TlCu(SO4)(OH) in P21/m | r2SCAN+rVV10 | incompressibility: 45 GPa
La2Pd15Ag2 in R-3m | r²SCAN | CIE L*: 79 | CIE a*: 0.00 | color parameter b*: 0.00 | chroma C*: 1
SrPdPtSn2 in P4/nmm | r²SCAN | calculated electronic band gap Eg with SOC included: 0.00 eV
SrNb2O4 in Pbcm, oxygen vacancy, site 4d at 0.49 0.65 0.25 | r2SCAN with HSE06 band edges | emission bandwidth at room temperature for hole capture by a center of charge -1: 0.32 eV
Mo6Fe11C5 in C2/m | r²SCAN | normalized volume derivative of the magnetic moment, (V/M)(dM/dV): 1.03 | bulk modulus under hydrostatic loading: 211 GPa
ordered Cs1.5Rb0.5AuP in Pm, +3% biaxial strain in the (001) plane, other dimensions held | GGA-PBEsol (remark: doubtful) | direction-averaged optical dielectric constant: 7.128 | static refractive index n(0) averaged over directions: 2.670
K4CuAgSb2 in C2/m | r2SCAN+rVV10 | minimum copper–antimony bond distance d_min: 2.50 Å | minimum silver–antimony bond distance d_min: 2.68 Å | minimum potassium–antimony bond distance d_min: 3.54 Å
CsCu2F5 in P21/c | r²SCAN | minimum copper–fluorine bond distance d_min: 1.86 Å | minimum cesium–fluorine bond distance d_min: 2.96 Å